Task: estimate the r2SCAN+rVV10 result for Pd3Te2 (Cmcm).
Answer: unit cell volume 390.6 Å³ and number of atoms in the cell 20

Q: What does r²SCAN give for hexagonal KGaGe (P6_3/mmc, hexagonal)?
A: The unit cell volume (Z = 2) is 167.3 Å³ and the volume per atom is 27.88 Å³.

Q: What does SevenNet-l3i5 (machine-learned potential) give for orthorhombic PtCd5 (Cmmm, orthorhombic)?
A: The unit cell volume is 241.5 Å³ and the number of atoms in the cell is 12.

Q: What does optB88-vdW give for Sc3Pd2Al3Si (P-62m)?
A: The unit cell volume is 160.7 Å³ and the number of atoms in the cell is 9.